Simulation summary

Ca2SnSe3 (P-3m1) by r2SCAN+rVV10 => vibrational entropy (50 K) 31.2 J/(mol K), vibrational entropy (100 K) 91.2 J/(mol K), vibrational entropy (200 K) 178.8 J/(mol K), vibrational entropy (298 K) 235.2 J/(mol K), vibrational entropy (600 K) 337.8 J/(mol K), vibrational entropy (1000 K) 413.4 J/(mol K)
Cs3Ac3ThSe8 (R-3m) by r2SCAN+rVV10 => vibrational entropy (50 K) 140 J/(mol K), vibrational entropy (100 K) 322 J/(mol K), vibrational entropy (200 K) 556 J/(mol K), vibrational entropy (298 K) 700 J/(mol K), vibrational entropy (600 K) 960 J/(mol K), vibrational entropy (1000 K) 1150 J/(mol K)
Péligot's salt (KCrO₃Cl) by r²SCAN => vibrational entropy (50 K) 30.6 J/(mol K), vibrational entropy (100 K) 73.2 J/(mol K), vibrational entropy (200 K) 136.2 J/(mol K), vibrational entropy (298 K) 180.0 J/(mol K), vibrational entropy (600 K) 270.0 J/(mol K), vibrational entropy (1000 K) 342.0 J/(mol K)
half-Heusler HfNiSn by r²SCAN => vibrational entropy (50 K) 8.4 J/(mol K), vibrational entropy (100 K) 31.8 J/(mol K), vibrational entropy (200 K) 72.0 J/(mol K), vibrational entropy (298 K) 99.6 J/(mol K), vibrational entropy (600 K) 150.3 J/(mol K), vibrational entropy (1000 K) 188.1 J/(mol K)
CaPd₃In₂ (P6₃/mmc) by r²SCAN => vibrational entropy (50 K) 33.6 J/(mol K), vibrational entropy (100 K) 96.0 J/(mol K), vibrational entropy (200 K) 185.4 J/(mol K), vibrational entropy (298 K) 242.4 J/(mol K), vibrational entropy (600 K) 345.0 J/(mol K), vibrational entropy (1000 K) 421.2 J/(mol K)
Bi₂OF₄ (C2/c) by r2SCAN+rVV10 => vibrational entropy (50 K) 23.1 J/(mol K), vibrational entropy (100 K) 66.5 J/(mol K), vibrational entropy (200 K) 144.9 J/(mol K), vibrational entropy (298 K) 203.0 J/(mol K), vibrational entropy (600 K) 317.1 J/(mol K), vibrational entropy (1000 K) 404.6 J/(mol K)
BeP₂ (C2/c) by r²SCAN => vibrational entropy (50 K) 1.2 J/(mol K), vibrational entropy (100 K) 7.8 J/(mol K), vibrational entropy (200 K) 27.3 J/(mol K), vibrational entropy (298 K) 46.5 J/(mol K), vibrational entropy (600 K) 90.3 J/(mol K), vibrational entropy (1000 K) 126.3 J/(mol K)
beta-RbSiH₃ by r²SCAN => vibrational entropy (50 K) 19.5 J/(mol K), vibrational entropy (100 K) 46.0 J/(mol K), vibrational entropy (200 K) 84.0 J/(mol K), vibrational entropy (298 K) 111.5 J/(mol K), vibrational entropy (600 K) 170.0 J/(mol K), vibrational entropy (1000 K) 222.5 J/(mol K)
Rh2Si (Pnma) by r²SCAN => vibrational entropy (50 K) 5.7 J/(mol K), vibrational entropy (100 K) 23.7 J/(mol K), vibrational entropy (200 K) 58.5 J/(mol K), vibrational entropy (298 K) 84.3 J/(mol K), vibrational entropy (600 K) 134.1 J/(mol K), vibrational entropy (1000 K) 171.6 J/(mol K)
CdZnGe₂As₄ (I4̄) by r²SCAN => vibrational entropy (50 K) 37.6 J/(mol K), vibrational entropy (100 K) 101.6 J/(mol K), vibrational entropy (200 K) 207.2 J/(mol K), vibrational entropy (298 K) 280.0 J/(mol K), vibrational entropy (600 K) 415.2 J/(mol K), vibrational entropy (1000 K) 516.0 J/(mol K)
LuCu₂O₄ (C2/c) by r²SCAN => vibrational entropy (50 K) 7.7 J/(mol K), vibrational entropy (100 K) 32.2 J/(mol K), vibrational entropy (200 K) 86.8 J/(mol K), vibrational entropy (298 K) 135.8 J/(mol K), vibrational entropy (600 K) 240.8 J/(mol K), vibrational entropy (1000 K) 326.2 J/(mol K)
Ba₂NiRuO₆ (R3̄m) by r2SCAN+U => vibrational entropy (50 K) 22 J/(mol K), vibrational entropy (100 K) 74 J/(mol K), vibrational entropy (200 K) 171 J/(mol K), vibrational entropy (298 K) 247 J/(mol K), vibrational entropy (600 K) 404 J/(mol K), vibrational entropy (1000 K) 528 J/(mol K)
BaRhSbO₆ (P312) by r²SCAN => vibrational entropy (50 K) 19.8 J/(mol K), vibrational entropy (100 K) 57.6 J/(mol K), vibrational entropy (200 K) 130.5 J/(mol K), vibrational entropy (298 K) 192.6 J/(mol K), vibrational entropy (600 K) 326.7 J/(mol K), vibrational entropy (1000 K) 436.5 J/(mol K)
Mg₂ScCr₃Se₈ (R3̄m) by r²SCAN => vibrational entropy (50 K) 42 J/(mol K), vibrational entropy (100 K) 141 J/(mol K), vibrational entropy (200 K) 321 J/(mol K), vibrational entropy (298 K) 445 J/(mol K), vibrational entropy (600 K) 680 J/(mol K), vibrational entropy (1000 K) 857 J/(mol K)
Ba₂NiO₄ (I4/mmm) by r2SCAN+U => vibrational entropy (50 K) 13.3 J/(mol K), vibrational entropy (100 K) 49.7 J/(mol K), vibrational entropy (200 K) 123.2 J/(mol K), vibrational entropy (298 K) 180.6 J/(mol K), vibrational entropy (600 K) 294.0 J/(mol K), vibrational entropy (1000 K) 381.5 J/(mol K)
Ba₂HfVO₆ (I4/mmm) by r2SCAN+U => vibrational entropy (50 K) 15 J/(mol K), vibrational entropy (100 K) 60 J/(mol K), vibrational entropy (200 K) 153 J/(mol K), vibrational entropy (298 K) 228 J/(mol K), vibrational entropy (600 K) 384 J/(mol K), vibrational entropy (1000 K) 507 J/(mol K)
high-temperature clinoenstatite (MgSiO₃) by r²SCAN => vibrational entropy (50 K) 2.0 J/(mol K), vibrational entropy (100 K) 11.0 J/(mol K), vibrational entropy (200 K) 39.5 J/(mol K), vibrational entropy (298 K) 67.0 J/(mol K), vibrational entropy (600 K) 134.0 J/(mol K), vibrational entropy (1000 K) 192.5 J/(mol K); vs measured: MgSiO3 (enstatite, Pbca): standard entropy = 67.86 J/(mol K) (298 K)
Ba3Bi2 (P-3m1) by r2SCAN+rVV10 => vibrational entropy (50 K) 71.5 J/(mol K), vibrational entropy (100 K) 144.5 J/(mol K), vibrational entropy (200 K) 227.0 J/(mol K), vibrational entropy (298 K) 276.0 J/(mol K), vibrational entropy (600 K) 362.5 J/(mol K), vibrational entropy (1000 K) 426.0 J/(mol K)
K6MgBr8 (Fm-3m) by r2SCAN+rVV10 => vibrational entropy (50 K) 122 J/(mol K), vibrational entropy (100 K) 298 J/(mol K), vibrational entropy (200 K) 530 J/(mol K), vibrational entropy (298 K) 674 J/(mol K), vibrational entropy (600 K) 932 J/(mol K), vibrational entropy (1000 K) 1122 J/(mol K)
La₂O₂Se (P6₃/mmc) by r²SCAN => vibrational entropy (50 K) 13.0 J/(mol K), vibrational entropy (100 K) 46.0 J/(mol K), vibrational entropy (200 K) 104.5 J/(mol K), vibrational entropy (298 K) 147.0 J/(mol K), vibrational entropy (600 K) 229.0 J/(mol K), vibrational entropy (1000 K) 291.5 J/(mol K)
Ni(VO)₂(PO₄)₂·4H₂O (I4/m) by r2SCAN+U => vibrational entropy (50 K) 22 J/(mol K), vibrational entropy (100 K) 81 J/(mol K), vibrational entropy (200 K) 227 J/(mol K), vibrational entropy (298 K) 359 J/(mol K), vibrational entropy (600 K) 670 J/(mol K), vibrational entropy (1000 K) 948 J/(mol K)
BaNiCo₃O₈ (R3̄m) by r2SCAN+U => vibrational entropy (50 K) 18 J/(mol K), vibrational entropy (100 K) 51 J/(mol K), vibrational entropy (200 K) 131 J/(mol K), vibrational entropy (298 K) 212 J/(mol K), vibrational entropy (600 K) 400 J/(mol K), vibrational entropy (1000 K) 556 J/(mol K)
S (P3₂21) by r2SCAN+rVV10 => vibrational entropy (50 K) 4.9 J/(mol K), vibrational entropy (100 K) 11.9 J/(mol K), vibrational entropy (200 K) 22.9 J/(mol K), vibrational entropy (298 K) 31.1 J/(mol K), vibrational entropy (600 K) 47.3 J/(mol K), vibrational entropy (1000 K) 59.7 J/(mol K); vs measured: S (Fddd): standard entropy = 31.8 J/(mol K) (298 K, standard-state polymorph)
Bi2NiInO6 (Pc) by r2SCAN+U => vibrational entropy (50 K) 23 J/(mol K), vibrational entropy (100 K) 72 J/(mol K), vibrational entropy (200 K) 169 J/(mol K), vibrational entropy (298 K) 247 J/(mol K), vibrational entropy (600 K) 406 J/(mol K), vibrational entropy (1000 K) 530 J/(mol K)
LiB6C (Amm2) by r²SCAN => vibrational entropy (50 K) 0.0 J/(mol K), vibrational entropy (100 K) 3.2 J/(mol K), vibrational entropy (200 K) 21.6 J/(mol K), vibrational entropy (298 K) 49.6 J/(mol K), vibrational entropy (600 K) 136.8 J/(mol K), vibrational entropy (1000 K) 224.0 J/(mol K)
NiP (Pbca) by r²SCAN => vibrational entropy (50 K) 2.0 J/(mol K), vibrational entropy (100 K) 10.6 J/(mol K), vibrational entropy (200 K) 31.0 J/(mol K), vibrational entropy (298 K) 47.2 J/(mol K), vibrational entropy (600 K) 79.6 J/(mol K), vibrational entropy (1000 K) 104.6 J/(mol K)
SrAuF₆ (P1̄) by r²SCAN => vibrational entropy (50 K) 24.8 J/(mol K), vibrational entropy (100 K) 72.0 J/(mol K), vibrational entropy (200 K) 156.8 J/(mol K), vibrational entropy (298 K) 221.6 J/(mol K), vibrational entropy (600 K) 349.6 J/(mol K), vibrational entropy (1000 K) 448.8 J/(mol K)
MnCrF5 (C2/c) by r2SCAN+U => vibrational entropy (50 K) 13.3 J/(mol K), vibrational entropy (100 K) 47.6 J/(mol K), vibrational entropy (200 K) 116.2 J/(mol K), vibrational entropy (298 K) 169.4 J/(mol K), vibrational entropy (600 K) 280.0 J/(mol K), vibrational entropy (1000 K) 366.1 J/(mol K)
MgBeTe₂ (I4̄2d) by r2SCAN+rVV10 => vibrational entropy (50 K) 18.8 J/(mol K), vibrational entropy (100 K) 48.4 J/(mol K), vibrational entropy (200 K) 94.8 J/(mol K), vibrational entropy (298 K) 128.8 J/(mol K), vibrational entropy (600 K) 194.0 J/(mol K), vibrational entropy (1000 K) 244.0 J/(mol K)
chalcopyrite CdGeAs₂ by r2SCAN+rVV10 => vibrational entropy (50 K) 22.8 J/(mol K), vibrational entropy (100 K) 56.8 J/(mol K), vibrational entropy (200 K) 110.4 J/(mol K), vibrational entropy (298 K) 146.8 J/(mol K), vibrational entropy (600 K) 214.4 J/(mol K), vibrational entropy (1000 K) 264.8 J/(mol K); vs measured: standard entropy = 164.1 J/(mol K)
GdRuO₄ (C2/c) by r²SCAN => vibrational entropy (50 K) 7.2 J/(mol K), vibrational entropy (100 K) 28.8 J/(mol K), vibrational entropy (200 K) 76.2 J/(mol K), vibrational entropy (298 K) 118.2 J/(mol K), vibrational entropy (600 K) 208.2 J/(mol K), vibrational entropy (1000 K) 281.4 J/(mol K)
Na4Al3Si3O12Cl (P-43n) by r²SCAN => vibrational entropy (50 K) 28 J/(mol K), vibrational entropy (100 K) 110 J/(mol K), vibrational entropy (200 K) 276 J/(mol K), vibrational entropy (298 K) 416 J/(mol K), vibrational entropy (600 K) 736 J/(mol K), vibrational entropy (1000 K) 1005 J/(mol K); vs measured: standard entropy = 848.07 J/(mol K) for Na8Al6Si6O24Cl2 (sodalite, 298.15 K)